DFT results

r2SCAN+rVV10 predicts that F-43m BAs(110) on P-4m2 AlInP2(112) [zincblende (110)] has a work per unit area to separate the interface into two free surfaces of 1.56 J m-2, a smallest cross-interface atomic separation of 1.94 angstrom and a potential step due to the interface dipole of 0.581 eV.
r2SCAN+rVV10 gives R-3m Bi2Te3(0001) deposited on Cmc2_1 Ge2ON2(110) a work per unit area to separate the interface into two free surfaces of 0.49 J m-2, a smallest cross-interface atomic separation of 2.70 angstrom and a potential step due to the interface dipole of -1.19 eV.
r2SCAN+rVV10 predicts that Fm-3m SrO(100) on C2/m As2Te3(201) has a work per unit area to separate the interface into two free surfaces of 0.324 J m-2, a smallest cross-interface atomic separation of 2.80 angstrom and a potential step due to the interface dipole of -0.808 eV.
r2SCAN+rVV10 predicts that Fd-3m Si(110) deposited on P-4m2 Ga2AsP(100) [zincblende (110)], coincidence cell 3 has a reversible work per unit area to separate the interface into two free surfaces of 1.97 J m-2, a min. cross-interface atomic distance of 2.31 angstrom and an interface dipole barrier of 0.25 eV.
r2SCAN+rVV10 gives Im-3m V(100) deposited on Pm-3m NbIr3(100) a work per unit area to separate the interface into two free surfaces of 5.47 J m-2, a smallest cross-interface atomic separation of 2.39 angstrom and an interfacial contact potential of -1.29 eV.
r2SCAN+rVV10 gives P-4m2 AlGaAs2(100) [zincblende (110)] deposited on Fd-3m Ge(110) a reversible work per unit area to separate the interface into two free surfaces of 2.14 J m-2, a min. cross-interface atomic distance of 2.47 angstrom and an interface dipole barrier of -0.29 eV.
r2SCAN+rVV10 gives Pnma Sb2Se3(100) deposited on P4/nmm BiOI(001) a work per unit area to separate the interface into two free surfaces of 0.212 J m-2, a smallest cross-interface atomic separation of 3.73 angstrom and a potential step due to the interface dipole of -0.0423 eV.
r2SCAN+rVV10 gives P6_3/mmc Ti3AlC2(0001) deposited on P6/mmm CoSn(0001) a work per unit area to separate the interface into two free surfaces of 4.87 J m-2, a smallest cross-interface atomic separation of 2.33 angstrom and an interfacial contact potential of 0.109 eV.
r2SCAN+rVV10 predicts that P4/nmm PrOBr(001) deposited on Fm-3m MgO(100) has a work per unit area to separate the interface into two free surfaces of 0.291 J m-2, a smallest cross-interface atomic separation of 3.07 angstrom and a potential step due to the interface dipole of -0.236 eV.
r2SCAN+rVV10 gives Pnma Co2Si(101) deposited on F-43m BAs(110) (remark: this method failed a lab check: work of separation) a work per unit area to separate the interface into two free surfaces of 2.79 J m-2.
r2SCAN+rVV10 gives the HfSeS bilayer (remark: this method failed a lab check: work of separation) an energy per unit area required to separate the layers of 0.276 J m-2.
r2SCAN+rVV10 predicts that P4_2/mnm CoGa3(001) deposited on Pbam PbZrO3(001) (remark: this method failed a lab check: work of separation) has a work per unit area to separate the interface into two free surfaces of 1.48 J m-2.
r2SCAN+rVV10 gives Pnma Cr3C2(001) deposited on Pa-3 RuS2(100) (remark: this method failed a lab check: work of separation) a work per unit area to separate the interface into two free surfaces of 3.34 J m-2.
r2SCAN+rVV10 predicts that Ag(111) deposited on BiOCl(001) (matlockite structure) (remark: this method failed a lab check: a work of adhesion's change between two substrates) has a reversible work per unit area to separate the interface into two free surfaces of 0.430 J m-2, an interfacial work of adhesion (bounded above by 2γ of the metal) of 0.427 J m-2 and a Young contact angle θ_Y of 131 deg.
r2SCAN+rVV10 gives P4/nmm ZrS(001) deposited on Im-3m Cr(100) a work per unit area to separate the interface into two free surfaces of 1.67 J m-2, a smallest cross-interface atomic separation of 2.30 angstrom and an interfacial contact potential of -0.42 eV.
r2SCAN+rVV10 predicts that Pm-3m VIr3(100) deposited on P4/nmm BiOCl(001) (remark: this method failed a lab check: work of separation) has a work per unit area to separate the interface into two free surfaces of 1.11 J m-2.
r2SCAN+rVV10 gives Pnma ScAlO3(100) deposited on Fm-3m PbS(110), coincidence cell 2 a work per unit area to separate the interface into two free surfaces of 0.729 J m-2, a smallest cross-interface atomic separation of 2.37 angstrom and a potential step due to the interface dipole of 0.199 eV.
r2SCAN+rVV10 gives Pnna BiTaO4(010) deposited on R-3m Ba3P2O8(0001) a work per unit area to separate the interface into two free surfaces of 0.71 J m-2, a smallest cross-interface atomic separation of 2.78 angstrom and a potential step due to the interface dipole of 0.55 eV.
r2SCAN+rVV10 predicts that I-42d CuBSe2(110) on Fm-3m MgO(100) has a work per unit area to separate the interface into two free surfaces of 0.307 J m-2, a smallest cross-interface atomic separation of 2.91 angstrom and a potential step due to the interface dipole of 0.0411 eV.
r2SCAN+rVV10 gives Zn(0001) deposited on C-terminated WC(0001) (tungsten carbide structure) a reversible work per unit area to separate the interface into two free surfaces of 2.72 J m-2, an interfacial work of adhesion (bounded above by 2γ of the metal) of 1.15 J m-2, a Young contact angle θ_Y of 0 deg and an interlayer distance at the interface of 1.71 angstrom.
r2SCAN+rVV10 predicts that Fm-3m Cu(100) deposited on Pbcn W2C(111) has a work per unit area to separate the interface into two free surfaces of 3.84 J m-2, a smallest cross-interface atomic separation of 2.11 angstrom and an interfacial contact potential of 0.221 eV.
r2SCAN+rVV10 gives Fm-3m MgO(100) deposited on C2/c Ba2ZnO3(001) a work per unit area to separate the interface into two free surfaces of 0.80 J m-2, a smallest cross-interface atomic separation of 2.00 angstrom and a potential step due to the interface dipole of 0.76 eV.
r2SCAN+rVV10 gives P-3m1 Co2AlSi2(01-11) deposited on I4_1/a BaWO4(001) (remark: this method failed a lab check: work of separation) a work per unit area to separate the interface into two free surfaces of 0.82 J m-2.
r2SCAN+rVV10 predicts that Pnma Bi2S3(100) deposited on I-42d ZnGeAs2(110) has a work per unit area to separate the interface into two free surfaces of 0.50 J m-2 and a smallest cross-interface atomic separation of 2.31 angstrom.
r2SCAN+rVV10 predicts that I-42d ZnSnAs2(110) deposited on I-42d ZnGeAs2(110) has a reversible work per unit area to separate the interface into two free surfaces of 1.64 J m-2, a min. cross-interface atomic distance of 2.43 angstrom and an interface dipole barrier of -0.09 eV.
r2SCAN+rVV10 predicts that Fm-3m PrH2(111) on P4mm PbTiO3(100) (remark: this method failed a lab check: work of separation) has a work per unit area to separate the interface into two free surfaces of 1.60 J m-2.
r2SCAN+rVV10 predicts that R-3m KPrO2(0001) on Fm-3m Rb2SnCl6(111) has a work per unit area to separate the interface into two free surfaces of 0.36 J m-2, a smallest cross-interface atomic separation of 3.19 angstrom and a potential step due to the interface dipole of -2.51 eV.
r2SCAN+rVV10 predicts that Pmn21 AgCd2GaS4(110) on Pnma Zr3N4(100) has a work per unit area to separate the interface into two free surfaces of 1.04 J m-2, a smallest cross-interface atomic separation of 2.08 angstrom and a potential step due to the interface dipole of 0.95 eV.
r2SCAN+rVV10 predicts that Im-3m Ta(110) deposited on Fm-3m LaP(100) (remark: this method failed a lab check: work of separation) has a work per unit area to separate the interface into two free surfaces of 2.49 J m-2.
r2SCAN+rVV10 gives P6_3/mmc InSe(0001) deposited on P6_3/m LaBr3(10-10) a work per unit area to separate the interface into two free surfaces of 0.134 J m-2, a smallest cross-interface atomic separation of 3.37 angstrom and a potential step due to the interface dipole of 0.0205 eV.
r2SCAN+rVV10 gives P4_2/mnm IrO2(100) deposited on I4/mcm CuAl2(211) a work per unit area to separate the interface into two free surfaces of 4.41 J m-2, a smallest cross-interface atomic separation of 1.75 angstrom and an interfacial contact potential of 1.89 eV.
r2SCAN+rVV10 predicts that P4/mmm MnPt(101) deposited on Pna2_1 ZnSiN2(010) (remark: this method failed a lab check: work of separation) has a work per unit area to separate the interface into two free surfaces of 2.27 J m-2.